According to PET-OMAD-S (machine-learned potential), HgZnSSe [R3m] has a lowest zone-centre optic mode frequency (negative when imaginary) of 34.00 cm^-1.
At the GGA-PBEsol level, YNi2Si2 [I4/mmm] shows a lowest zone-centre optic mode frequency (negative when imaginary) of 139.6 cm^-1.